Calculated properties

## Ag₄Ge₂Te₅ (space group R-3m)
r²SCAN+rVV10 results
ε_1 at 633 nm: 15
imaginary relative permittivity (2nk) at 633 nm: 23

## C₉H₁₂N₂O₅ (space group P2₁)
r²SCAN+rVV10 shifted to the HSE06 gap results
589 nm refractive index for polarization 9° off the c-axis: 1.74
index of refraction for b-polarized light (589 nm): 1.80
refractive index at 589 nm nearly normal to the bc plane: 1.83

## Sr₆SiGeO₂ (space group Imm2), at 2 GPa
mBJ results
computed electronic band gap: 0.52 eV

## C₁₂H₁₂ClNO₃ (space group P-1)
r²SCAN+rVV10 results
24 component of the elastic stiffness tensor in Voigt notation: 1.6 GPa
25 component of the elastic stiffness tensor in Voigt notation: -1.4 GPa
26 component of the elastic stiffness tensor in Voigt notation: -0.9 GPa
34 component of the elastic stiffness tensor in Voigt notation: -14.0 GPa
35 component of the elastic stiffness tensor in Voigt notation: 8.6 GPa
36 component of the elastic stiffness tensor in Voigt notation: -3.5 GPa

## Ta₂ZnN₄ (space group Fd-3m), (1 1 1) surface plane, a half-occupied layer of Ta termination above Zn, from the bulk band edges
HSE06 hybrid DFT results
valence band maximum below the vacuum level: 3.70 eV

## IrRb₂Cl₆ (space group Fm-3m)
r²SCAN+rVV10 results
computed insulating-spin bandgap: 2.35 eV

## Cu3(PF6)F6 (space group Im-3m)
r2SCAN meta-GGA results
plasma frequency: 0.85 eV
root mean square (RMS) electron velocity on the Fermi surface: 0.77 ×10⁵ m/s
λ × ρ_0: 54.1 ×10⁻¹⁶ Ω m²

## Pt₂HfSe₅Te (space group P3m1), -0.8% isotropic strain within the (0001) plane
HSE06+D3(BJ) results
computed min. direct gap: 1.278 eV

## Zn₂P₂S₆ (space group C2/m), F replacing S, Wyckoff position 8j (0.25, 0.33, 0.25), chemical potential limit giving the lowest defect formation energy
r²SCAN+rVV10 with HSE06 band edges results
E_form (E_F at midgap): 0.89 eV

## KZrF₅·H₂O (space group P2₁/c)
r2SCAN meta-GGA results
electron effective mass m*: 23.00 m0

## LiYC₂N₄ (space group Pbcn), p-type conduction
r²SCAN + SOC results
maximum power factor per unit relaxation time (PF/τ) at room temperature: 10 ×10¹⁰ W/(m K² s)
maximum power factor per unit relaxation time (PF/τ) at 900 K: 33 ×10¹⁰ W/(m K² s)

## LiPb2YSe4 (space group P2/m)
r²SCAN+rVV10 results
electron effective mass m*: 0.50 m0

## Ga₂CuInO₄ (space group C2/m), neutral vacancy on the In sublattice, 32-atom supercell
r²SCAN+SOC results
near-Fermi-level density of states (DOS, window half-width ≈ 0.4 eV): 0.096 states/eV per atom

## NH₅FeBP₂O₉ (space group P2₁/c)
r²SCAN+U results
principal EFG component V_zz at the N site: -0.76 ×10²¹ V/m²
quadrupole asymmetry parameter for nitrogen: 0.97
N quadrupolar coupling magnitude: 0.378 MHz
maximum nitrogen nuclear quadrupole resonance (NQR) frequency: 0.375 MHz
principal EFG component V_zz at the Fe site: -2.29 ×10²¹ V/m²
quadrupole asymmetry parameter for iron: 0.40

## NiMgCa₆ (space group R-3m)
r2SCAN meta-GGA results
Ca 3d contribution to N(E_F) in states per eV per Ca atom: 0.47
Ni 3d contribution to N(E_F) in states per eV per Ni atom: 0.13

## Co₃MnTa₂ (space group P6₃/mmc)
r2SCAN meta-GGA results
mass density: 12.65 g/cc
E_coh per atom: 5.68 eV atom⁻¹
Fermi-level density of states: 1.157 per eV per atom